Calculated properties

We ran r²SCAN+rVV10 on a (100)-oriented P2S7 surface (P2_1/c, monoclinic) (S termination above S, P, S, S and S) and found that its vertical relaxation of surface sulfur (negative towards the centre of the slab) is 0.10 Å.
When the Al0.1875Ga0.8125As/AlP0.625Sb0.375 heterojunction (substrate: GaAs(001)) is calculated with HSE06 + SOC, the conduction band offset E_c(AlP0.625Sb0.375) − E_c(Al0.1875Ga0.8125As) is -0.166 eV, the valence band offset E_v(Al0.1875Ga0.8125As) − E_v(AlP0.625Sb0.375) is -0.070 eV, the calculated bandgap of Al0.1875Ga0.8125As is 1.534 eV and the calculated bandgap of AlP0.625Sb0.375 is 1.298 eV.
We ran DFT (r2SCAN) on LaAgPb (P63mc) and found that its number of electrons in occupied 5d states per La atom is 2.1, its lanthanum 5d band centre (filled states only, Fermi level at zero) is -2.33 eV, its number of electrons in occupied 4f states per La atom is 0.2, its lanthanum 4f band centre (filled states only, Fermi level at zero) is -1.78 eV, its number of electrons in occupied 4d states per Ag atom is 9.7 and its silver 4d band centre (filled states only, Fermi level at zero) is -5.25 eV.
When CaLa2Mg3 (P4/mmm, tetragonal) is calculated with DFT (r2SCAN), the shear elastic modulus is 17.3 GPa, the Young's modulus is 43.8 GPa, the Poisson's coefficient ν is 0.26, the density ρ is 3.42 g cm⁻³, the modulus of hydrostatic compression is 30.7 GPa and the universal anisotropy index A^U is 3.5.
When La4SbPSe2 (P2/m) is calculated with r²SCAN+rVV10, the total DOS at the Fermi energy calculated with SOC is 0.41 per eV per atom.
We ran r²SCAN+rVV10 on Cs3CePu2Te6 (C2/m, monoclinic) and found that its formation enthalpy is -1.54 eV atom⁻¹.
When ZrRuGa (P-62m, hexagonal) is calculated with PET-OMat-S (machine-learned potential), the minimum optical phonon frequency ω_min at the Γ point (imaginary modes negative) is 94.30 cm-1.
We ran hybrid DFT (HSE06) on substitutional niobium on the titanium site in amorphous TiO2 (remark: this method missed its lab check; a learned potential made the glass; only 3 of 6 sites gave a value) and found that its 1σ site-to-site variation in the vertical trap level above E_V, charge state change 0 to +1 is 0.22 eV.
When Fm-3m Pt(111) on Fm-3m Cs2ZrCl6(111) is calculated with r²SCAN+rVV10, the shortest film–substrate distance is 3.09 Å and the interfacial dipole energy is 1.18 eV.
When LiGdCl4 (I4_1/a, tetragonal) is calculated with DFT (r2SCAN), the energy above the convex hull is 1 meV per atom, the E_coh is 4.22 eV atom⁻¹ and the density ρ is 3.68 g cm⁻³.
When Rb3Tl2US6 (C2/m, monoclinic) is calculated with r²SCAN+rVV10, the spin polarization of the current is -72 %.
We ran r²SCAN + SOC on electrons in W2NiB2 (Immm) (remark: The undoped crystal's own electrons and holes change the coefficient by 10 μV/K or more up to 10²¹ per cm³ at 300 K, up to 10²¹ at 600 K and up to 10²¹ at 900 K, and the second set's often at heavier doping and lower temperature too. Those values, of which some even have their sign reversed, hang on the overlap, and on giving electrons and holes the same relaxation time. r2SCAN can close a real gap. HSE06 gives these bands no gap) and found that its 600 K Seebeck coefficient when doped to 1e+18 carriers per cubic centimeter is 14 μV/K, its 600 K Seebeck coefficient when doped to 1e+19 carriers per cubic centimeter is 14 μV/K, its 600 K Seebeck coefficient when doped to 1e+20 carriers per cubic centimeter is 12 μV/K and its 600 K Seebeck coefficient when doped to 1e+21 carriers per cubic centimeter is -3 μV/K.
When Nb2TaAu2 (I4/mmm, tetragonal) (on the lattice of Nb2VAu2) is calculated with hybrid DFT (HSE06), the bulk modulus K is 248 GPa.
We ran DFT (r2SCAN) on AcRh2Al5 (Immm, orthorhombic) and found that its ⟨V_Bader⟩(Ac) is 25.4 Å3, its ⟨V_Bader⟩(Rh) is 34.7 Å3 and its ⟨V_Bader⟩(Al) is 11.2 Å3.
When C8H12N2NiO4S2 (P2_1, monoclinic) is calculated with hybrid DFT (HSE06), the calculated monolayer bandgap E_g is 5.13 eV.
We ran DFT (r2SCAN) on LaTiSbO6 (P312, trigonal) (at 600 K) and found that its frequency below which phonons contribute 50% of κ_L in 100 nm grains is 72 cm-1 and its frequency below which phonons contribute 90% of κ_L in 100 nm grains is 289 cm-1.
We ran DFT (r2SCAN) on SrIr2Al9 (P6/mmm, hexagonal) and found that its avg. Bader charge (Sr) is 1.40 e, its avg. Bader charge (Ir) is -5.78 e and its avg. Bader charge (Al) is 1.13 e.
When a chemically disordered alloy of SrMo0.25Ru0.75O3 (Pm-3m, cubic) is calculated with r²SCAN+U, the volume per atom is 12.3 Å³ per atom.
When a vacancy on the selenium sublattice in Ag2CdSnSe2S2 (Fmm2, orthorhombic) (in the growth that favours it most) is calculated with r²SCAN+rVV10 with HSE06 band edges (remark: further charges may be stable), the energy of formation for net charge 0 with the electron chemical potential at the VBM is 1.60 eV.
When Ti2W5 (R-3m) is calculated with DFT (r2SCAN), the elastic tensor component C11 is 363 GPa, the elastic tensor component C12 is 196 GPa, the elastic tensor component C13 is 178 GPa, the elastic tensor component C33 is 407 GPa, the elastic tensor component C44 is 94.1 GPa and the elastic tensor component C14 is -12.2 GPa.
When Ag3Bi3TiS8 (R-3m, rhombohedral) is calculated with DFT (r2SCAN) (remark: has imaginary modes), the electronic dielectric constant is 15.9, the n is 3.99, the birefringence magnitude is 1.134, the normal-incidence reflectance below the band gap is 0.359, the electronic polarizability α_e is 68.0 Å³ per formula unit and the highest polar longitudinal optical phonon frequency is 278 cm-1.
When 15R-silicon carbide is calculated with Tersoff (force field), the minimum optical phonon frequency ω_min at the Γ point (imaginary modes negative) is 177.7 cm-1.
We ran r²SCAN+rVV10 on Ca6PtP2 (P-62m, hexagonal) and found that its bulk resistivity times mean free path along the axis where the product is largest is 117 ×10⁻¹⁶ Ω m² and its spin polarization of the current is 11 %.
We ran DFT-PBEsol on YLu2TaO7 (Cmcm, orthorhombic) (on the lattice of LaLu2TaO7) and found that its calculated band gap E_g is 3.31 eV.